Simulation summary

Calculations on ScGeTaO6 (P4_2nm, No. 102) (300 K) with DFT-r2SCAN yield a lattice thermal conductivity of 11 W/mK, a kL (no isotope scattering) of 11 W/mK, a κph with boundary scattering for 100 nm grains of 6.4 W/mK, a lattice heat diffusivity of 3.8 mm²/s, a constant-volume volumetric heat capacity ρc_v of 2.77 MJ/(m³ K) and an anharmonic phonon linewidth as a percentage of phonon frequency (weighted by heat capacity) of 1.8.

Calculations on Ba2InTiS5 (Cmc2_1, No. 36) (600 K) with r2SCAN+rVV10 yield a lattice thermal conductivity of 0.85 W/mK, a kL (no isotope scattering) of 0.85 W/mK, a κph with boundary scattering for 100 nm grains of 0.72 W/mK, a lattice heat diffusivity of 0.53 mm²/s, a constant-volume volumetric heat capacity ρc_v of 1.62 MJ/(m³ K) and an anharmonic phonon linewidth as a percentage of phonon frequency (weighted by heat capacity) of 7.0.

With DFT-r2SCAN, we obtain for Ba2Fe2OSe2F2 (I4/mmm, No. 139) (300 K) a lattice thermal conductivity of 3.2 W/mK, a kL (no isotope scattering) of 3.2 W/mK, a κph with boundary scattering for 100 nm grains of 2.5 W/mK, a lattice heat diffusivity of 1.6 mm²/s, a constant-volume volumetric heat capacity ρc_v of 2.03 MJ/(m³ K) and an anharmonic phonon linewidth as a percentage of phonon frequency (weighted by heat capacity) of 3.4.

Calculations on YMnTeO6 (C2/c, No. 15) (600 K) with r2SCAN+U yield a lattice thermal conductivity of 4.1 W/mK, a kL (no isotope scattering) of 4.1 W/mK, a κph with boundary scattering for 100 nm grains of 3.3 W/mK, a lattice heat diffusivity of 1.3 mm²/s, a constant-volume volumetric heat capacity ρc_v of 3.06 MJ/(m³ K) and an anharmonic phonon linewidth as a percentage of phonon frequency (weighted by heat capacity) of 3.0.

With r2SCAN+U, we obtain for LiNiPO4 (Cmcm) (at 300 K) a lattice thermal conductivity of 9.4 W/mK, a kL (no isotope scattering) of 9.5 W/mK, a κph with boundary scattering for 100 nm grains of 6.6 W/mK, a lattice heat diffusivity of 3.2 mm²/s, a constant-volume volumetric heat capacity ρc_v of 2.90 MJ/(m³ K) and an anharmonic phonon linewidth as a percentage of phonon frequency (weighted by heat capacity) of 2.7.

Calculations on Ca3La3(BO3)5 (P6_3mc, No. 186) (600 K) with DFT-r2SCAN yield a lattice thermal conductivity of 1.3 W/mK, a kL (no isotope scattering) of 1.3 W/mK, a κph with boundary scattering for 100 nm grains of 1.2 W/mK, a lattice heat diffusivity of 0.41 mm²/s, a constant-volume volumetric heat capacity ρc_v of 3.03 MJ/(m³ K) and an anharmonic phonon linewidth as a percentage of phonon frequency (weighted by heat capacity) of 5.7.

With r2SCAN+U, we obtain for BaMn(CO3)F2 (P6_3/m, No. 176) (300 K) a κL,a of 1.3 W/mK, a lattice thermal conductivity along the b axis of 1.3 W/mK and a phonon thermal conductivity parallel to c of 1.5 W/mK.

Calculations on rocksalt lutetium mononitride (300 K) with DFT-r2SCAN yield a lattice thermal conductivity of 32 W/mK, a kL (no isotope scattering) of 32 W/mK, a κph with boundary scattering for 100 nm grains of 20 W/mK, a lattice heat diffusivity of 13 mm²/s, a constant-volume volumetric heat capacity ρc_v of 2.57 MJ/(m³ K) and an anharmonic phonon linewidth as a percentage of phonon frequency (weighted by heat capacity) of 1.3.